- Ca₄SnP [P4/mmm]: PET-MAD-S 1.6 (machine-learned potential) lowest optical phonon at the zone centre (negative if imaginary) 83.61 cm⁻¹
- Sn₂CSi [P-6m2]: SevenNet-l3i5 (machine-learned potential) lowest optical phonon at the zone centre (negative if imaginary) 42.67 cm⁻¹
- Li2GaBS4 [I-4]: PET-OMat-S (machine-learned potential) lowest optical phonon at the zone centre (negative if imaginary) 127.0 cm⁻¹
- ZrTiSe₄Br₄ [C2]: MACE-MPA-0+D3(BJ) (machine-learned potential) lowest optical phonon at the zone centre (negative if imaginary) 56.99 cm⁻¹
- YPd5Se [P4/mmm]: GGA-PBEsol lowest optical phonon at the zone centre (negative if imaginary) 99.26 cm⁻¹, reflectance at 589 nm 54.79 %, refractive index at 193 nm 1.401, extinction coefficient at 193 nm 1.670
- Sb4S3SeTe2 [R3m], +5.4% shear strain between [11-20] and [1-100]: rVV10 lowest optical phonon at the zone centre (negative if imaginary) 16.27 cm⁻¹
- Al₇P₃Bi₂Sb₂ [R3m]: PET-OMAD-S (machine-learned potential) lowest optical phonon at the zone centre (negative if imaginary) 26.21 cm⁻¹
- CdCaTe2 [P4/mmm]: PET-OMAD-S (machine-learned potential) lowest optical phonon at the zone centre (negative if imaginary) 23.42 cm⁻¹